Calculations on Tl2Cu2SnS4 (Ibam, No. 72) with r2SCAN yield a net spin moment of 0.00 μB/atom.
With r²SCAN+rVV10, we obtain for CsAu4Cd4 (P4/mmm, No. 123) a net spin moment of 0.00 μB/atom.
With PBE, we obtain for RuRh2B2 (R3m, No. 160) a net spin moment of 0.00 μB/atom.
With r2SCAN, we obtain for La2UO6 (C2/m, No. 12) a net spin moment of 0.00 μB/atom.
With r2SCAN, we obtain for HfTa10O25 (P-4m2) (remark: the magnetic order is undecided) a net spin moment of 0.01 μB/atom.
Calculations on KSmGeSe4 (P21, No. 4) with PBE (remark: 4f moments left out) yield a net spin moment of 0.00 μB/atom.
Calculations on Lu2GeO5 (C2/c, No. 15) with HSE06 yield a net spin moment of 0.00 μB/atom.
Calculations on R-niobia (C2/m, No. 12) with HSE06 yield a net spin moment of 0.00 μB/atom.
Calculations on Li3TbBi2 (P-3m1, No. 164) with r2SCAN (remark: 4f moments left out) yield a net spin moment of 0.00 μB/atom.
With r2SCAN, we obtain for Al3VO7 (R3m, No. 160) a net spin moment of 0.00 μB/atom.
With r2SCAN, we obtain for D022 Pd3In a net spin moment of 0.00 μB/atom.
Calculations on cotunnite-type SrH2 (Pnma) with r²SCAN+rVV10 yield a net spin moment of 0.00 μB/atom.
With r²SCAN+U, we obtain for chromic oxide (Cr2O3) (Fddd, No. 70) a net spin moment of 0.00 μB/atom.
With r2SCAN, we obtain for Ti3MnN (Pm-3m, No. 221) a net spin moment of 0.50 μB/atom.
Calculations on Hg2CrO4 (P2/c, No. 13) with r²SCAN+rVV10 yield a net spin moment of 0.00 μB/atom.
With r2SCAN, we obtain for Er7Au2Po2 (Imm2) (remark: 4f moments left out) a net spin moment of 0.00 μB/atom.
Calculations on NdYOs3Si3 (P4/nmm, No. 129) with r2SCAN (remark: 4f moments left out) yield a net spin moment of 0.00 μB/atom.
Calculations on KPt4Ga4 (I4/m) with r²SCAN+rVV10 yield a net spin moment of 0.00 μB/atom.
Calculations on KBaAs (P63/mmc, No. 194) with r2SCAN yield a net spin moment of 0.00 μB/atom.
Calculations on cobalt metaborate (CoB2O4) (C2/c, No. 15) with r2SCAN yield a net spin moment of 0.00 μB/atom.
With r2SCAN, we obtain for SrCaFeOsO6 (P21, No. 4) (remark: the magnetic order is undecided) a net spin moment of 0.00 μB/atom.
Calculations on HfZrSiCl2 (P3m1, No. 156) with r²SCAN+rVV10 yield a net spin moment of 0.00 μB/atom.
Calculations on GdMgAu2 (P4/mmm, No. 123) with PBE yield a net spin moment of 0.00 μB/atom.
Calculations on ZrNCl (R-3m) with rev-vdW-DF2 yield a net spin moment of 0.00 μB/atom.